DFT results

When CaNi₂O₄ (P2/c, no. 13) is calculated with r2SCAN+U, the energy separation between the spin-up and spin-down valence band maxima is 0.08 eV and the conduction band edge splitting ΔEc between spin channels is 0.26 eV.
When Li₄Nb₃V₃Sb₂O₁₆ (Cm, no. 8) is calculated with r2SCAN+U, the energy separation between the spin-up and spin-down valence band maxima is 0.01 eV and the conduction band edge splitting ΔEc between spin channels is 0.05 eV.